| Formula | Symmetry | Case | Theory | Remark | Lowest plasmon energy for the electric field along the most conductive direction or averaged over directions [eV] |
|---|---|---|---|---|---|
| BaNaPo$_3$ | Cmcm, no. 63 | - | r²SCAN+rVV10, for the best-conducting or the mean polarisation | above a zero of ε1 at 3.99 eV that is too damped to count | 11.14 |
| AuCsK | Pnma, no. 62 | wavelength: 633, thickness: 10 | r²SCAN, for the best-conducting or the mean polarisation | - | 2.36 |
| AlLuPd$_2$ | Fm-3m, no. 225 | - | r²SCAN, for the best-conducting or the mean polarisation | - | 14.54 |
| NiTe$_6$Y$_2$ | Amm2, no. 38 | - | r²SCAN+rVV10, for the best-conducting or the mean polarisation | - | 16.70 |
| Hg$_3$I | Fdd2, no. 43 | - | r²SCAN+rVV10, for the best-conducting or the mean polarisation | above a zero of ε1 at 2.93 eV that is too damped to count | 10.63 |
| AcFTe$_2$ | Amm2, no. 38 | - | r²SCAN+rVV10, for the best-conducting or the mean polarisation | - | 2.76 |
| CsGe$_4$Pt$_4$ | I4/m, no. 87 | - | r²SCAN, for the best-conducting or the mean polarisation | - | 12.90 |
| ScCuSi | P63/mmc | - | r²SCAN, for the best-conducting or the mean polarisation | above a zero of ε1 at 0.96 eV that is too damped to count | 16.07 |
| CaZn | Pm-3m, no. 221 | - | r²SCAN, for the best-conducting or the mean polarisation | - | 9.60 |
| IrPRu | F-43m, no. 216 | - | r²SCAN, for the best-conducting or the mean polarisation | - | 22.32 |
| Cl$_2$Hf$_2$N$_2$Ti | R3m, no. 160 | - | r²SCAN+rVV10, for the best-conducting or the mean polarisation | - | 3.54 |
| SbSnTe | P4/nmm, no. 129 | - | r²SCAN, for the best-conducting or the mean polarisation | - | 5.41 |
| Ba2HfNbO6 | P4/mmm | - | r²SCAN+rVV10, for the best-conducting or the mean polarisation | - | 1.53 |